DFT results

We ran r²SCAN+rVV10 on Ca2GaSe4 [P2_1/c] and found that its total magnetic moment is 0.00 μB/formula unit. We ran r²SCAN0 on LiCaPO4 (lithium calcium orthophosphate) [P31c] and found that its total spin moment is 0.00 μB/formula unit. We ran DFT (PBE) on Sc2Fe4Al3B3 [Cmcm] and found that its magnetic moment per formula unit is 0.00 μB. We ran r²SCAN+rVV10 on CdI2-type iron dibromide (remark: other calculations of this phase find no net moment) and found that its net moment is 4.00 μB/formula unit. We ran r²SCAN+rVV10 on ThZnPN [R-3m] and found that its net magnetic moment is 0.00 μB/formula unit. We ran DFT (PBEsol) on CrB-type ThPt and found that its magnetic moment is 0.00 μB per formula unit. We ran r²SCANh on ZnBe15Se8S8 [Fmm2] and found that its total magnetic moment per formula unit is 0.00 μB. We ran r²SCAN+U on CaTiO2 [P63/mmc] and found that its net moment per formula unit is 0.00 μB. We ran DFT (PBEsol) on B2 ScRu [Pm-3m] and found that its total magnetic moment per formula unit is 0.00 μB. When Li2VF6 [P42/mnm] is calculated with PBE+U, the magnetic moment per formula unit is 1.00 μB. When Cu3Co9O16 [C222] is calculated with r²SCAN+U, the magnetic moment is 0.00 μB per formula unit. We ran r2SCAN meta-GGA on Li4Ba6Sr6Ag2Sc6Hf3O24Te6 [Immm] and found that its total magnetic moment is 0.00 μB/formula unit. We ran PBE0 on RbKTa2O6 [Cm] and found that its magnetic moment is 0.00 μB per formula unit. When Ti5Zn2Al [P4/mmm] is calculated with r2SCAN meta-GGA (remark: the magnetic order is undecided), the magnetic moment is 0.85 μB/formula unit. When BiScGeTe4 [P2_1/m] is calculated with r²SCAN+rVV10, the net magnetic moment is 0.00 μB/formula unit. When FePdNi [Ama2] is calculated with DFT (PBEsol) (remark: another spin order may be lower), the magnetic moment is 3.78 μB/formula unit. We ran DFT-LDA on MnIrPtAl [F-43m] (remark: another spin order may be lower) and found that its net moment per formula unit is 4.34 μB. When Ac2AsP [R-3m] is calculated with r²SCAN+rVV10, the net moment is 0.00 μB/formula unit. We ran DFT-LDA on Re2Se3Te [P3m1] and found that its magnetic moment is 0.00 μB per formula unit. We ran r²SCAN+rVV10 on Cs5CuO2Se [P4/mmm] and found that its magnetic moment is 0.00 μB/formula unit. We ran r²SCAN+rVV10 on K2TiS3 [C2/c] and found that its magnetic moment is 0.00 μB per formula unit. We ran r²SCAN+rVV10 on Hf2Zr2TiCrN6 [C2] (remark: not the ground state) and found that its magnetic moment is 3.18 μB/formula unit. When La3CO2I3 [P-1] is calculated with r2SCAN meta-GGA, the magnetic moment per formula unit is 0.00 μB. We ran PBEsol+SOC on AmO2 (americium(IV) oxide) [I4_1/amd] (remark: another spin order may be lower) and found that its magnetic moment is 4.63 μB per formula unit. When MgNi28In8Ga3N8 [Pm] is calculated with revTPSS, the total magnetic moment is 0.00 μB per formula unit. We ran r2SCAN meta-GGA on CrFe2P3 [P2_1/c] and found that its total magnetic moment is 0.00 μB per formula unit. When Mn2P (dimanganese phosphide) [P4/nmm] is calculated with DFT (PBEsol) (remark: not the ground state), the total magnetic moment is 3.77 μB per formula unit. We ran PBEsol+SOC on Zr3CrAl3Si2 [P-62m] (remark: another spin order may be lower) and found that its total spin moment is 1.07 μB per formula unit. We ran DFT (PBE) on Ta3B8 [P6/mmm] and found that its magnetic moment is 0.00 μB/formula unit. We ran r2SCAN meta-GGA on SrPtF6 [R-3] and found that its total magnetic moment per formula unit is 0.00 μB. We ran r2SCAN meta-GGA on Sc5Ge2Sb2 [Cmce] (remark: the magnetic order is undecided) and found that its magnetic moment is 0.69 μB/formula unit. We ran HSE12 on Mn6C2O [P42/mnm] (remark: another spin order may be lower) and found that its total moment μ_tot is 21.60 μB per formula unit.